First-principles data

- MgFeIr (Imma), spins 90° spiral: LDA N(E) within ~0.4 eV of E_F 0.976 states/eV per atom, largest local magnetic moment (spin contribution) 1.775 μB, energy relative to the FM-initialized state 38.46 meV per Fe atom
- Ni4TiZrSi12 (No. 12): SevenNet-l3i5 (machine-learned potential) (remark: doubtful: it relaxed to a cell whose proportions differ from the given one's by over 8%) isotropic shear modulus μ (Hill approximation) 36.31 GPa, VRH-averaged elastic modulus E 100.4 GPa, highest Γ-point phonon frequency of the simulation cell 471.2 1/cm, enthalpy of mixing ΔH_mix from the Immm end members TiNi2Si6 and ZrNi2Si6 1.809 meV per atom, ν_VRH 0.382, aggregate compressional wave velocity V_P 6.493 km/s